r2SCAN+U predicts that a (001)-oriented LuV2O6 surface (P-1, triclinic) (terminated by O over O and V, from the bulk band edges) has a VBM depth below vacuum of 6.26 eV.